Simulation summary

When K2Fe(SeO4)2·2H2O [P-1, No. 2] is calculated with r²SCAN+U, the distance between the nearest hydrogen and oxygen atoms is 0.98 Å, the distance between the nearest selenium and oxygen atoms is 1.63 Å, the distance between the nearest iron and oxygen atoms is 2.11 Å and the distance between the nearest potassium and oxygen atoms is 2.74 Å.
We ran r2SCAN on Hf2Rh3Zn2 [C2/m, No. 12] and found that its distance between the nearest rhodium and zinc atoms is 2.56 Å and its distance between the nearest hafnium and rhodium atoms is 2.67 Å.
We ran r2SCAN on PtAu5 [Cmmm] and found that its distance between the nearest platinum and gold atoms is 2.85 Å and its nearest-neighbour Au–Au distance is 2.86 Å.